First-principles data

* Co2Pd2Ni5 (space group C2/m): PBEsol+DMFT linear specific heat coefficient γ 240.39 mJ/(mol K²)
* ordered BaMg2Ge0.5Si1.5 (space group P-4m2): DFT (r2SCAN) energy above the convex hull 65 meV atom⁻¹, cohesion energy 3.26 eV atom⁻¹, Fermi-level density of states 0.24 per eV per atom, Sommerfeld parameter γ from the bare DOS at E_F 2.80 mJ/(mol K²), theoretical density 3.60 g/cm³
* Ba8Pt4Au (space group Cm): DFT (r2SCAN) energy above the convex hull 73 meV atom⁻¹, cohesion energy 3.95 eV atom⁻¹, Fermi-level density of states 0.48 per eV per atom, Sommerfeld parameter γ from the bare DOS at E_F 14.7 mJ/(mol K²), theoretical density 5.87 g/cm³, ΔE_f with SOC -0.635 eV atom⁻¹
* Mo2Rh3Ir3 (space group Pm): DFT (r2SCAN) energy above the convex hull 1 meV atom⁻¹, cohesion energy 6.44 eV atom⁻¹, Fermi-level density of states 0.68 per eV per atom, Sommerfeld parameter γ from the bare DOS at E_F 12.80 mJ/(mol K²), theoretical density 15.76 g/cm³, ΔE_f with SOC -0.320 eV atom⁻¹
* Ta2MoCr (space group Fm-3m): DFT-PBEsol lowest optical phonon frequency at Γ (imaginary shown as negative) 164.6 1/cm, mean linear thermal expansivity at 300 K 5.998 ppm/°C, macroscopic Grüneisen parameter at 300 K 1.673, C_p at 300 K 96.44 J/(mol K), 298.15 K entropy 125.16 J/(mol K)
* Ba6Y2W3O18 (space group R-3m): DFT (r2SCAN) vib. entropy (50 K) 75 J/(mol K), vib. entropy (100 K) 238 J/(mol K), vib. entropy (200 K) 522 J/(mol K), vib. entropy (298 K) 740 J/(mol K), vib. entropy (600 K) 1189 J/(mol K), vib. entropy (1000 K) 1543 J/(mol K)
* LaFeC2 (space group Cc): PBEsol+DMFT linear specific heat coefficient γ 14.328 mJ/(mol K²)
* ordered Zr2Se2.5S0.5 (space group C2/m): DFT (r2SCAN) energy above the convex hull 48 meV atom⁻¹, cohesion energy 5.43 eV atom⁻¹, Fermi-level density of states 0.24 per eV per atom, Sommerfeld parameter γ from the bare DOS at E_F 2.85 mJ/(mol K²), theoretical density 5.75 g/cm³